trigonal Y2IrPd3In2 (space group P3m1, #156) was studied in r2SCAN, where its lightness (L*) equals 77, its CIELAB a* equals 1, its colour coordinate b* equals 2 and its chroma C* equals 2.
Within r2SCAN, cubic NbMn4Ga (space group F-43m, #216) is found to have a magnitude of the Mn quadrupole coupling constant of 31.0 MHz, a highest ν_NQR(Mn) of 8.57 MHz, a principal component of the electric field gradient at the gallium site of -1.01 ×10²¹ V/m², an EFG asymmetry parameter η at the Ga site of 0.00, a magnitude of the Ga quadrupole coupling constant of 4.18 MHz and a highest ν_NQR(Ga) of 2.09 MHz.
Within r2SCAN, orthorhombic SrCuSn3 (space group Cmcm, #63) is found to have a strontium 4d density of states at the Fermi energy per eV per strontium atom of 0.38, a copper 3d density of states at the Fermi energy per eV per copper atom of 0.10, a tin 5s density of states at the Fermi energy per eV per tin atom of 0.049 and a tin 5p density of states at the Fermi energy per eV per tin atom of 0.31.
tetragonal MgVF6 (space group P4/mmm, #123) (ordered P4/mmm structure with 67% unlike-atom pairs) was studied in r2SCAN, where its ρ equals 2.817 g cm⁻³ and its mean nearest-neighbour (NN) spacing equals 1.845 angstrom.
Within PBEsol+DMFT at 600 K, monoclinic Mn3Te4 (space group C2/m, #12) (double counting: following, bands: pbesol, kelvin: 600) is found to have a percentage of magnetic-ion-derived states at the poorer edge of the DMFT gap Eg, reported as 0 if Eg is zero or set by a wide band of 0.00 %.
Within r2SCAN, the 189Os Mössbauer spectrum of PbOsO3 (space group Fd-3m) is found to have an Os IS (vs. 189Ir source) of 0.59 mm/s.
Within r2SCAN with HSE06 band edges, O-site N (N_O) in monoclinic Ba2Hf3O8 (space group C2/m, #12) (Wyckoff site 4i, x = 0.09, y = 0, z = 0.4) is found to have a zero-phonon energy for electron capture at a centre of charge 0 of 3.66 eV, a relaxation energy for electron capture in charge state 0 of 1.26 eV, an average phonon energy for electron capture in charge state 0 of 49 meV, a S (Huang–Rhys, lower bound) for e⁻ capture at q = 0 of 25.7 and an emission peak energy for radiative electron capture in charge state 0 of 2.40 eV.
wurtzite InN (space group P63mc) (+3% shear strain between [1-100] and [0001]) was studied in PBEsol, where its lowest ω_opt(Γ) (< 0 if imaginary) equals 83.52 cm⁻¹.
Within PET-OMAD-S (machine-learned potential), rhombohedral InGaAl3N5 (space group R3m, #160) is found to have a cell volume per atom of 11.6 Å³/atom.
Within r2SCAN, CaZn4Ga3 (space group P4/mmm) is found to have an absorption cross section per particle volume (C_abs/V) for a small sphere immersed in water, 400 to 700 nm of 14 μm²/μm³ and an absorption cross section per particle volume (C_abs/V) for a small sphere immersed in water, 700 to 1350 nm of 5.5 μm²/μm³.
tetragonal Rh3Al (space group I4/mmm, #139) was studied in r2SCAN, where its rhodium 4d occupation number per atom equals 8.3, its mean energy of the filled rhodium 4d states measured from the Fermi level equals -3.03 eV, its aluminum 3p occupation number per atom equals 2.1 and its mean energy of the filled aluminum 3p states measured from the Fermi level equals -4.12 eV.
Within r2SCAN with HSE06 band edges, S-site F (F_S) in monoclinic LaCuS2 (space group P21/c, #14) (at (0.09, 0.73, 0.5) on a 4e lattice site) (remark: further charges may be stable) is found to have a (+1/0) defect level above the top of the valence band of 2.17 eV and a (+1/0) defect level below the bottom of the conduction band of 0.02 eV.
monoclinic Cd3Zn3O2Te4 (space group Cm, #8) was studied in MACE-MPA-0 (machine-learned potential), where its cell volume per atom equals 26.6 Å³/atom.
Electron carriers in tetragonal YB2C2 (space group P4/mbm, #127) was studied in HSE06+SOC, where its thermopower at 300 K for a doping level of 1e+18 cm⁻³ equals -4 μV K⁻¹, its thermopower at 300 K for a doping level of 1e+19 cm⁻³ equals -4 μV K⁻¹, its thermopower at 300 K for a doping level of 1e+20 cm⁻³ equals -4 μV K⁻¹ and its thermopower at 300 K for a doping level of 1e+21 cm⁻³ equals -4 μV K⁻¹.
Within r2SCAN+rVV10, Fm-3m SrO(100) on Cmcm Sr3Sn2O7(100) is found to have a work of separation of 0.641 J/m^2, a shortest film–substrate distance of 2.50 angstrom and an interface dipole potential of -0.201 eV.
Within PBEsol, Ba5Hf4Se13 (space group I4/mmm) (on the lattice of Ba5Hf4S13) is found to have a DOS within ~0.4 eV of EF of 0.127 states/eV per atom.
Within PBEsol, HfTiN2 (space group Pmmn) is found to have a formation enthalpy of -1.95 eV atom⁻¹.
Within SCAN, zinc blende magnesium selenide is found to have a cell volume per atom of 26.0 Å³/atom.
Within PBEsol, rhombohedral ZnAl4Sb4S (space group R3m, #160) (+1.12% shear deformation between [0001] and [1-100]) is found to have a computed E_gap of 0.30 eV.
dashkovaite (magnesium formate dihydrate) was studied in r2SCAN+rVV10, where its F_vib including zero-point energy at 50 K equals 186 meV atom⁻¹, its F_vib including zero-point energy at 100 K equals 185 meV atom⁻¹, its F_vib including zero-point energy at 200 K equals 178 meV atom⁻¹, its F_vib including zero-point energy at 298 K equals 167 meV atom⁻¹, its F_vib including zero-point energy at 600 K equals 108 meV atom⁻¹ and its F_vib including zero-point energy at 1000 K equals -10 meV atom⁻¹.
CsKMgPb (space group P21/m) was studied in HSE06, where its lattice constant a equals 7.182 angstrom, its unit-cell parameter b equals 6.710 angstrom, its c-axis lattice parameter equals 7.744 angstrom and its interaxial angle β in the conventional cell equals 105.6 °.
Within r2SCAN shifted to the HSE06 gap, rhombohedral ZrNb3O6 (space group R-3, #148) is found to have a refractive index n (λ → ∞) of 2.67, an ε_inf of 7.15, a refractive index at 589 nm of 3.06, a Δn (long-wavelength limit) of 0.035, an optical birefringence at 589 nm of 0.081 and a threshold energy for direct absorption of 1 per micrometer of 2.18 eV.
Within r2SCAN, rhombohedral Y3AlO6 (space group R-3, #148) (T/K = 300) is found to have an a-axis κph within one 100 nm crystallite of 5.8 W/(m K), a b-axis lattice thermal conductivity of a single 100 nm grain of 5.8 W/(m K) and a c-axis lattice thermal conductivity of a single 100 nm grain of 5.0 W/(m K).
Within r2SCAN, Mg3Bi2 (space group I-42d) is found to have a ρ of 5.20 g cm⁻³, an energy relative to competing phases of -95 meV atom⁻¹ and a cohesive energy Ec of 2.27 eV atom⁻¹. In the lab, Mg3Bi2 (P-3m1) shows a density of 5.945 g/cm³ (298 K).
Within r2SCAN+rVV10, monoclinic C8H12ClN3O3S (space group P21, #4) is found to have a formation enthalpy of -0.35 eV atom⁻¹.
Within r2SCAN, monoclinic Sr2YSbO6 (space group P21/c, #14) is found to have a net magnetization of 0.00 μB per atom.
P-type transport in orthorhombic GeAsSe (space group Pnna, #52) was studied in HSE06+SOC, where its maximum PF/τ at 300 K equals 17 ×10¹⁰ W/(m K² s), its maximum PF/τ at 600 K equals 25 ×10¹⁰ W/(m K² s) and its maximum PF/τ at 900 K equals 27 ×10¹⁰ W/(m K² s).
Within r2SCAN+rVV10, R-3m CdCN2(11-20) on I41/amd ThSiO4(100) is found to have a work of separation of 0.861 J/m^2, a shortest film–substrate distance of 2.14 angstrom and an interface dipole potential of -0.705 eV.
layered perovskite Ca3Ti2O7 was studied in r2SCAN, where its average Ca vibrational frequency ωav equals 210 cm⁻¹, its average Ti vibrational frequency ωav equals 309 cm⁻¹ and its average O vibrational frequency ωav equals 403 cm⁻¹.
Within HSE06, orthorhombic Rb2P5N (space group Fmmm, #69) is found to have a computed E_gap of 1.30 eV.
Within r2SCAN, orthorhombic Sr3Au3Al2 (space group Cmcm, #63) is found to have an average net Bader charge per Sr atom of 1.34 e, an average net Bader charge per Au atom of -2.08 e and an average net Bader charge per Al atom of 1.12 e.
Within r2SCAN+rVV10 with dielectric-dependent hybrid r2SCAN band edges, a BeTe(110) (F-43m)/CuInSe2(110) (I-42d) junction, fit 2 (remark: this method missed its lab check) is found to have a VBO (film − the substrate) of -0.35 eV and a CBO (film − the substrate) of 1.60 eV.